Computed values

MgZrN2 (space group P3m1) by DD-RSH-CAM => calculated direct band gap 4.527 eV
Ge₅Yb₃ (space group P6̄2m) by r2SCAN meta-GGA => Bader partial charge averaged over Yb sites 1.40 e, Bader partial charge averaged over Ge sites -0.84 e